{"compound": "BaAgSi", "space_group": "#198", "method": "r2SCAN", "states at the Fermi level per eV per atom of its element (Ba 5d)": 0.36, "states at the Fermi level per eV per atom of its element (Ag 4d)": 0.074, "states at the Fermi level per eV per atom of its element (Si 3p)": 0.54}
{"compound": "La2Fe3", "space_group": "#164", "method": "r²SCAN+rVV10", "states at the Fermi level per eV per atom of its element (La 5d)": 0.74, "states at the Fermi level per eV per atom of its element (La 4f)": 0.081, "states at the Fermi level per eV per atom of its element (Fe 3d)": 0.74}
{"compound": "Sr3Ir4Ge4", "space_group": "#71", "method": "r2SCAN", "states at the Fermi level per eV per atom of its element (Sr 4d)": 0.26, "states at the Fermi level per eV per atom of its element (Ir 5d)": 0.42, "states at the Fermi level per eV per atom of its element (Ge 4s)": 0.031, "states at the Fermi level per eV per atom of its element (Ge 4p)": 0.38}
{"compound": "SrNiAlSi2", "space_group": "#119", "method": "r2SCAN", "states at the Fermi level per eV per atom of its element (Sr 4d)": 0.32, "states at the Fermi level per eV per atom of its element (Ni 3d)": 0.41, "states at the Fermi level per eV per atom of its element (Al 3p)": 0.069, "states at the Fermi level per eV per atom of its element (Si 3p)": 0.21}